According to r²SCAN + SOC, n-type conduction in β-K2SO4 has a peak thermoelectric power factor per relaxation time at 300 K of 3.0 ×10¹⁰ W/(m K² s), a peak thermoelectric power factor per relaxation time at 600 K of 8.4 ×10¹⁰ W/(m K² s) and a peak thermoelectric power factor per relaxation time at 900 K of 15 ×10¹⁰ W/(m K² s). According to HSE06 + SOC, n-type conduction in SnTaF7 [P2_1/m, monoclinic] has a peak thermoelectric power factor per relaxation time at 300 K of 6.2 ×10¹⁰ W/(m K² s), a peak thermoelectric power factor per relaxation time at 600 K of 11 ×10¹⁰ W/(m K² s) and a peak thermoelectric power factor per relaxation time at 900 K of 11 ×10¹⁰ W/(m K² s). At the HSE06 + SOC level, n-type conduction in Na2PtH4 [I4/mmm, tetragonal] shows a peak thermoelectric power factor per relaxation time at 300 K of 3.2 ×10¹⁰ W/(m K² s), a peak thermoelectric power factor per relaxation time at 600 K of 9.1 ×10¹⁰ W/(m K² s) and a peak thermoelectric power factor per relaxation time at 900 K of 17 ×10¹⁰ W/(m K² s). According to HSE06 + SOC, n-type conduction in Y3BiO7 [P-1, triclinic] has a peak thermoelectric power factor per relaxation time at 300 K of 3.3 ×10¹⁰ W/(m K² s), a peak thermoelectric power factor per relaxation time at 600 K of 8.3 ×10¹⁰ W/(m K² s) and a peak thermoelectric power factor per relaxation time at 900 K of 12 ×10¹⁰ W/(m K² s). According to HSE06 + SOC, p-type transport in Rb3(CO3)F [R-3c, rhombohedral] (remark: The holes are so heavy that they may hop rather than move in bands, which the calculation assumes) has a peak thermoelectric power factor per relaxation time at 300 K of 3.5 ×10¹⁰ W/(m K² s), a peak thermoelectric power factor per relaxation time at 600 K of 2.5 ×10¹⁰ W/(m K² s) and a peak thermoelectric power factor per relaxation time at 900 K of 1.8 ×10¹⁰ W/(m K² s). At the HSE06 + SOC level, n-type conduction in double perovskite Ba2LuSbO6 shows a peak thermoelectric power factor per relaxation time at 300 K of 2.5 ×10¹⁰ W/(m K² s), a peak thermoelectric power factor per relaxation time at 600 K of 6.7 ×10¹⁰ W/(m K² s) and a peak thermoelectric power factor per relaxation time at 900 K of 13 ×10¹⁰ W/(m K² s). At the r²SCAN + SOC level, p-type transport in MoCoB [Pnma, orthorhombic] (remark: The undoped crystal's own electrons and holes change the coefficient by 10 μV/K or more up to 10²¹ per cm³ at 300 K, up to 10²¹ at 600 K and up to 10²¹ at 900 K, and the second set's often at heavier doping and lower temperature too. Those values hang on the overlap, and on giving electrons and holes the same relaxation time. r2SCAN can close a real gap. HSE06 gives these bands no gap) shows a peak thermoelectric power factor per relaxation time at 300 K of 2.7 ×10¹⁰ W/(m K² s), a peak thermoelectric power factor per relaxation time at 600 K of 3.4 ×10¹⁰ W/(m K² s) and a peak thermoelectric power factor per relaxation time at 900 K of 2.1 ×10¹⁰ W/(m K² s). At the HSE06 + SOC level, holes in wolframite InTaO4 [P2/c] shows a peak thermoelectric power factor per relaxation time at 300 K of 21 ×10¹⁰ W/(m K² s), a peak thermoelectric power factor per relaxation time at 600 K of 36 ×10¹⁰ W/(m K² s) and a peak thermoelectric power factor per relaxation time at 900 K of 40 ×10¹⁰ W/(m K² s). At the r²SCAN + SOC level, electrons in ZnSb2F8 [C2/m] shows a peak thermoelectric power factor per relaxation time at 300 K of 16 ×10¹⁰ W/(m K² s), a peak thermoelectric power factor per relaxation time at 600 K of 39 ×10¹⁰ W/(m K² s) and a peak thermoelectric power factor per relaxation time at 900 K of 51 ×10¹⁰ W/(m K² s). According to r²SCAN + SOC, p-type transport in PbVO3Cl [Pnma, orthorhombic] has a peak thermoelectric power factor per relaxation time at 300 K of 16 ×10¹⁰ W/(m K² s), a peak thermoelectric power factor per relaxation time at 600 K of 20 ×10¹⁰ W/(m K² s) and a peak thermoelectric power factor per relaxation time at 900 K of 21 ×10¹⁰ W/(m K² s). According to r²SCAN + SOC, n-type conduction in La3MoN5 [I4/mcm, tetragonal] (remark: The undoped crystal's own electrons and holes change the coefficient by 10 μV/K or more up to 10¹⁹ per cm³ at 900 K, and the second set's often at heavier doping and lower temperature too. Those values hang on the gap, and on giving electrons and holes the same relaxation time. r2SCAN usually makes a gap too narrow. HSE06 gives these bands a gap of 1.48 eV) has a peak thermoelectric power factor per relaxation time at 300 K of 14 ×10¹⁰ W/(m K² s), a peak thermoelectric power factor per relaxation time at 600 K of 31 ×10¹⁰ W/(m K² s) and a peak thermoelectric power factor per relaxation time at 900 K of 39 ×10¹⁰ W/(m K² s). At the r²SCAN + SOC level, p-type transport in Pd5GaAs [P4/mmm, tetragonal] (remark: The undoped crystal's own electrons and holes change the coefficient by 10 μV/K or more up to 10²⁰ per cm³ at 300 K, up to 10²¹ at 600 K and up to 10²¹ at 900 K, and the second set's often at heavier doping and lower temperature too. Those values hang on the overlap, and on giving electrons and holes the same relaxation time. r2SCAN can close a real gap) shows a peak thermoelectric power factor per relaxation time at 300 K of 1.2 ×10¹⁰ W/(m K² s), a peak thermoelectric power factor per relaxation time at 600 K of 4.6 ×10¹⁰ W/(m K² s) and a peak thermoelectric power factor per relaxation time at 900 K of 8.9 ×10¹⁰ W/(m K² s). According to HSE06 + SOC, n-type conduction in Ba2SrCaSb2O [Immm, orthorhombic] has a peak thermoelectric power factor per relaxation time at 300 K of 2.6 ×10¹⁰ W/(m K² s), a peak thermoelectric power factor per relaxation time at 600 K of 6.9 ×10¹⁰ W/(m K² s) and a peak thermoelectric power factor per relaxation time at 900 K of 12 ×10¹⁰ W/(m K² s). At the r²SCAN + SOC level, p-type transport in InS [P-6m2, hexagonal] shows a peak thermoelectric power factor per relaxation time at 300 K of 6.5 ×10¹⁰ W/(m K² s) and a peak thermoelectric power factor per relaxation time at 600 K of 15 ×10¹⁰ W/(m K² s). According to HSE06 + SOC, p-type transport in cubic LiZnSb has a peak thermoelectric power factor per relaxation time at 300 K of 4.4 ×10¹⁰ W/(m K² s), a peak thermoelectric power factor per relaxation time at 600 K of 15 ×10¹⁰ W/(m K² s) and a peak thermoelectric power factor per relaxation time at 900 K of 32 ×10¹⁰ W/(m K² s). According to r²SCAN + SOC, n-type conduction in ZrPdSi [Pnma, orthorhombic] (remark: The undoped crystal's own electrons and holes change the coefficient by 10 μV/K or more up to 10²⁰ per cm³ at 300 K, up to 10²¹ at 600 K and up to 10²¹ at 900 K, and the second set's often at heavier doping and lower temperature too. Those values hang on the overlap, and on giving electrons and holes the same relaxation time. HSE06 gives these bands no gap) has a peak thermoelectric power factor per relaxation time at 300 K of 7.5 ×10¹⁰ W/(m K² s), a peak thermoelectric power factor per relaxation time at 600 K of 22 ×10¹⁰ W/(m K² s) and a peak thermoelectric power factor per relaxation time at 900 K of 28 ×10¹⁰ W/(m K² s).